Calculated properties

Within r2SCAN + spin-orbit coupling, MnPd3Cu2 (P-3m1) is found to have a μ$_{orb}$ of Cu (spins ∥ c) of 0.003 Bohr magnetons and an orbital moment per Cu atom (M ∥ a) of 0.002 Bohr magnetons.

Within r2SCAN shifted to the HSE06 gap + spin-orbit coupling, Pb2(HF2)F3 (Cmcm) is found to have a long-wavelength refractive index of 1.57, an ion-clamped dielectric constant of 2.48, a real refractive index (589 nm) of 1.60, a long-wavelength Δn of 0.023, an optical birefringence at 589 nm of 0.030 and a reciprocal dispersive power of 28.

Zr$_{3}$Au$_{2}$Al$_{7}$ (R$\bar{3}$m) was studied in r2SCAN meta-GGA, where its Fermi-level DOS including spin-orbit effects equals 0.31 per eV per atom.

Li2YScAg2In2 (P-4m2) was studied in r2SCAN meta-GGA, where its average Li Bader charge equals 0.84 e, its average Y Bader charge equals 1.52 e, its average Sc Bader charge equals 1.43 e, its average Ag Bader charge equals -1.38 e and its average In Bader charge equals -0.93 e.

Within r2SCAN meta-GGA, VRuB (P$\bar{6}$2m) is found to have a compression modulus of 295 GPa.

Within r2SCAN+DMFT at 600 K with J = 0.4 eV and a fixed double counting, paramagnetic, FeNiSi (Pnma) (j: 0.4, double counting: fixed, bands: r2scan, kelvin: 600) is found to have a DMFT bandgap E$_{g}$ in the PM phase of 0.0 eV and a mass renormalisation factor within DMFT of 1.46.

Hf$_{2}$FePd (P4/mmm) was studied in r2SCAN meta-GGA, where its Fermi-level DOS including spin-orbit effects equals 0.56 per eV per atom.

Within HSE06 + spin-orbit coupling, p-type carriers in Ba$_{3}$SiO$_{5}$ (P$\bar{4}$3m) is found to have a thermopower S with 1e+18 carriers/cm³ at 900 K of 848 uV/K, a thermopower S with 1e+19 carriers/cm³ at 900 K of 650 uV/K, a thermopower S with 1e+20 carriers/cm³ at 900 K of 451 uV/K and a thermopower S with 1e+21 carriers/cm³ at 900 K of 251 uV/K.